{"compound": "ScHf2Ti3", "space_group": "P-62m", "method": "r2SCAN", "magnetisation [T]": 0.001, "spin polarisation at Fermi level [%]": 0.0}
{"compound": "tantalum(IV) sulfide", "space_group": "R-3m", "system": "[1-100] axis strained uniaxially by -0.8%", "method": "rVV10", "density of states within about 0.2 eV of the Fermi level [states/eV per atom]": 0.534, "mean Fermi velocity [10⁵ m/s]": 4.975, "energy relative to the unstrained cell [meV/atom]": 0.572, "uniaxial stress, positive in tension [GPa]": -1.169}